Simulation summary

crystal & symmetry & case & functional & remark & result \\
\hline
orthorhombic TiGe & #63 & - & DFT-r2SCAN & - & energy width ΔE of the hyperbolic window 0.00 eV; mean imaginary part of the interband dielectric function from 800 to 2500 nm 35 \\
Ni4Rh4Pt & I4/mmm & - & r2SCAN + spin-orbit coupling & - & orbital contribution to the Ni magnetic moment with spins oriented along the c axis 0.055 μB \\
cubic Ca$_2$NiPd & #225 & - & DFT-r2SCAN & - & N(E) within ~0.2 eV of E$_F$ 0.398 states/eV per atom; mean magnitude of the group velocity on the Fermi surface 4.429 10⁵ m/s \\
monoclinic Sr$_9$Cu$_2$Zn$_4$O$_{14}$ & #12 & p-type conduction & r2SCAN + spin-orbit coupling & The holes are so heavy that they may hop rather than move in bands, which the calculation assumes & thermoelectric power (TEP) at 600 K with doping of 1e+18 per cubic centimetre 769 μV/K; thermoelectric power (TEP) at 600 K with doping of 1e+19 per cubic centimetre 571 μV/K; thermoelectric power (TEP) at 600 K with doping of 1e+20 per cubic centimetre 373 μV/K; thermoelectric power (TEP) at 600 K with doping of 1e+21 per cubic centimetre 178 μV/K \\